DFT results

Task: estimate the GGA-PBEsol result for PtAgCu2 (I-4m2).
Answer: lowest optical phonon at the zone centre (negative if imaginary) 134.5 cm⁻¹, resistivity from phonons at 300 K (in the basal plane) 3.384 μΩ cm, resistivity from phonons at 300 K (along c) 3.365 μΩ cm, electron-phonon coupling constant λ 0.128 and electrons' mean free path at 300 K 29.27 nm

Task: estimate the GGA-PBEsol result for Ga2BAs2Sb (I-4m2).
Answer: lowest optical phonon at the zone centre (negative if imaginary) 52.90 cm⁻¹